Rb$_{2}$Si$_{2}$Se$_{5}$ (space group C2/c)
functional: GGA-PBEsol
unit cell volume (72 atoms): 2327 Å³

GaCu (space group P3m1)
functional: r²SCAN
unit cell volume: 55.90 Å³
number of formula units Z: 2

TlGe$_{3}$SbTe$_{5}$ (space group R3m)
functional: r2SCAN+rVV10
unit cell volume (hexagonal axes): 879.9 Å³
number of atoms in the cell: 30
volume per atom: 29.33 Å³

BaSrRhP (space group Amm2)
functional: r2SCAN+rVV10
unit cell volume (Z = 2): 212.2 Å³

B1 tantalum(IV) carbide
functional: SCAN
unit cell volume: 87.91 Å³
number of atoms in the cell: 8

PdPtGe$_{2}$ (space group Pmn2$_{1}$)
functional: PET-MAD-S 1.6 (machine-learned potential)
unit cell volume: 130.3 Å³
number of atoms in the cell: 8

Mg2Mn2AsBr5 (space group Cmmm)
functional: r2SCAN+U+rVV10
unit cell volume (20 atoms): 486.4 Å³

ditantalum pentoxide (space group Pbam)
functional: GGA-PBEsol
unit cell volume (14 atoms): 243.8 Å³